DFT results

formula & space group & case & method & result \\
\hline
Au(110)/Ba$_3$As$_{14}$(010) stack & - & - & r2SCAN+rVV10 & minimum atom–atom distance between film and substrate 2.51 Å; interface dipole (ID) 0.46 eV \\
LuPtSi & I41md & - & MACE-MPA-0 (machine-learned potential) & volume 19.4 Å^3/atom \\
Nb$_3$Ag$_2$ & I4/mmm & - & PET-MAD-S 1.6 (machine-learned potential) & elastic stiffness c44 46.51 GPa; ν$_H$ 0.368; polycrystalline longitudinal sound velocity 4.568 km s⁻¹; v$_t$ (polycrystal) 2.089 km s⁻¹; Θ$_D$ (elastic) 268.9 K \\
Ca2Rh3CuSb4 & P-4m2 & - & r2SCAN meta-GGA & Ca 3d PDOS at E$_F$ (states/eV/Ca atom) 0.31; Rh 4d PDOS at E$_F$ (states/eV/Rh atom) 0.61; Cu 3d PDOS at E$_F$ (states/eV/Cu atom) 0.14; Sb 5s PDOS at E$_F$ (states/eV/Sb atom) 0.059; Sb 5p PDOS at E$_F$ (states/eV/Sb atom) 0.40 \\
Cu$_{11}$Ag$_9$ & Cm & - & r2SCAN meta-GGA & shear modulus μ 28 GPa; E-modulus 77 GPa \\
Co3B & Cmcm & double counting: fixed, kelvin: 600 & PBEsol+DMFT at 600 K with a fixed double counting & magnetic-ion contribution to the states at the poorer edge of the DMFT gap (0 if there is no gap or a wide band sets it) 0.00 % \\
CaLa$_2$In$_3$ & P$\bar{3}$m1 & - & r2SCAN+rVV10 & shear modulus μ 24 GPa; E-modulus 62 GPa \\
MnPd4Au3 & I4/mmm & - & r2SCAN + SOC & orbital magnetic moment of palladium with spins along c 0.006 μB \\